Calculated properties

1. Ba3Fe2PdO9 [P-3m1], temp. 300 K: r²SCAN+U median mean free path of heat carriers 15 nm, v_median of heat-carrying phonons 3.2 km s⁻¹, median phonon lifetime (heat-carrying modes) 4.3 ps
2. yttrium oxide hydroxide nitrate [P2_1]: r2SCAN meta-GGA (remark: signs depend on the cell's orientation) SHG coefficient d22 0.61 pm/V, SHG coefficient d23 -0.29 pm/V, SHG coefficient d14 -0.27 pm/V, SHG coefficient d16 -0.05 pm/V